Simulation summary

| Crystal | Symmetry | Case | Theory | Result |
|---|---|---|---|---|
| BiPO2F6 | P-1 | on the lattice of SbPO2F6 | r2SCAN+D3(BJ) | lowest optical phonon frequency at Γ (imaginary shown as negative) 31.87 1/cm |
| A15 Nb3Au | - | ε_biax = +3% in the (111) plane | DFT-HSE06 | lowest optical phonon frequency at Γ (imaginary shown as negative) 70.92 1/cm |
| In2GaAl3Sb6 | P3m1 | - | PET-OMat-S (machine-learned potential) | lowest optical phonon frequency at Γ (imaginary shown as negative) 24.59 1/cm; average lattice thermal conductivity at 300 K 9.230 W/m-K; phonon thermal conductivity perpendicular to the c-axis at 300 K 10.77 W/m-K; c-axis lattice thermal conductivity at 300 K 6.146 W/m-K; lattice thermal conductivity (κxx + κyy + κzz)/3 at 300 K with one isotope per element 9.337 W/m-K |
| Y2InC | No. 166 | - | SevenNet-l3i5 (machine-learned potential) | lowest optical phonon frequency at Γ (imaginary shown as negative) 77.68 1/cm |